DFT results

| compound | symmetry | case | theory | remark | result |
|---|---|---|---|---|---|
| double perovskite Ba2DySbO6 | - | small hole polaron | r2SCAN | - | EST 0.37 eV; level position above the VBM 1.51 eV; energy cost of the lattice distortion 1.14 eV |
| BaPd2S4 | P21/m, No. 11 | electron trapped by its own lattice distortion | r2SCAN | no self-trapped carrier was found | EST 0.00 eV |
| perovskite KMgF3 | Pm-3m | self-trapped electron | r2SCAN | no self-trapped carrier was found | EST 0.00 eV |
| GaPoBr | P21/c, No. 14 | small hole polaron | r2SCAN+rVV10 | - | EST 0.03 eV; level position above the VBM 1.31 eV; energy cost of the lattice distortion 1.28 eV |
| orthorhombic Lu2Mo3O12 | - | electron trapped by its own lattice distortion | r2SCAN | - | EST 0.71 eV; trap level below the conduction band edge 1.82 eV; energy cost of the lattice distortion 1.11 eV; hopping energy barrier E_hop 0.23 eV |
| LiMg2InSe4 | Pmn21, No. 31 | small hole polaron | r2SCAN+rVV10 | - | EST 0.08 eV; level position above the VBM 0.78 eV; energy cost of the lattice distortion 0.70 eV |
| Ag4CdSi2S7 | Cc, No. 9 | small hole polaron | r2SCAN | no self-trapped carrier was found | EST 0.00 eV |